Computed values

formula, space group, theory, remark, result
AuCu3-type LaPd₃, -, DFT-PBEsol, -, conventional cell volume 71.73 Å³; number of formula units Z 1
AgCu₂Sn, "R3̄m, rhombohedral", DFT-PBEsol, -, conventional cell volume (hexagonal axes) 371.1 Å³; number of formula units Z 6
KCoRhCl6, C2, r²SCAN+U+rVV10, -, conventional cell volume (Z = 2) 456.5 Å³
NbSi₄TaTi₂, "Pmmm, orthorhombic", PET-OMAD-S (machine-learned potential), -, conventional cell volume 119.8 Å³; number of atoms in the cell 8; volume per atom 14.97 Å³
Mo₂NiS₁₄W₅, "P1, triclinic", r²SCAN+rVV10, -, conventional cell volume 385.7 Å³; number of formula units Z 1; volume per atom 17.53 Å³
LaRu2In2C, P4/mmm, r²SCAN+SOC, -, conventional cell volume 110.1 Å³; number of formula units Z 1
TaRh2, Immm, PET-OMat-S (machine-learned potential), -, conventional cell volume 92.29 Å³; number of formula units Z 2
AlAsGa₃P₃, "Pmm2, orthorhombic", DFT-PBEsol, -, conventional cell volume 166.4 Å³; number of formula units Z 1
AuInTi₂, "P4/mmm, tetragonal", DFT-r2SCAN, -, conventional cell volume (Z = 1) 71.56 Å³; volume per atom 17.89 Å³
Se₂Zr, "P6₃/mmc, hexagonal", PBE+D3(BJ), -, conventional cell volume 146.5 Å³; number of atoms in the cell 6; volume per atom 24.41 Å³
AuGeLa₂, "P2₁/m, monoclinic", DFT-r2SCAN, -, conventional cell volume 223.4 Å³; number of atoms in the cell 8; volume per atom 27.92 Å³
SnV2S5Te, P3m1, vdW-DF2, -, conventional cell volume (Z = 1) 206.7 Å³; volume per atom 22.97 Å³
Mg4Hg3CdSi8P16, I-4, r²SCANh, -, conventional cell volume 1337 Å³; number of formula units Z 2
CaGa₄Mg₂, "I4/mmm, tetragonal", DFT-PBEsol, -, conventional cell volume 276.5 Å³; number of atoms in the cell 14
PtGe, C2/m, DFT-r2SCAN, -, conventional cell volume 135.9 Å³; number of atoms in the cell 8
S₂SeSn₂Te, "P2₁/m, monoclinic", PET-OMat-S (machine-learned potential), doubtful: it relaxed to a cell whose proportions differ from the given one's by over 8%, conventional cell volume 376.1 Å³; number of formula units Z 2; volume per atom 31.34 Å³
Ba₃In₂O₆, "I4/mmm, tetragonal", DFT-HSE06, -, conventional cell volume 380.4 Å³; number of atoms in the cell 22
BiGeAsO6, P312, DFT-r2SCAN, -, conventional cell volume 106.5 Å³; number of atoms in the cell 9; volume per atom 11.83 Å³
Na2ScSbS4, P2/m, DFT-PBEsol, -, conventional cell volume 168.4 Å³; number of atoms in the cell 8
karrooite (MgO₅Ti₂), "Cmcm, orthorhombic", DFT-r2SCAN, -, conventional cell volume 362.2 Å³; number of formula units Z 4
B1 NSc, -, MS2, -, conventional cell volume (Z = 4) 90.84 Å³
CuGeNb, "P4/nmm, tetragonal", DFT-r2SCAN, -, conventional cell volume 88.32 Å³; number of atoms in the cell 6
L12 AuCu₃, "Pm3̄m, cubic", DFT-r2SCAN, -, conventional cell volume 52.84 Å³; number of formula units Z 1
S₂Si, "Pa3̄, cubic", revPBE, -, conventional cell volume 196.8 Å³; number of atoms in the cell 12